OsCaSi (P4/nmm, No. 129) by r²SCAN -> magnetic moment per formula unit 0.00 μB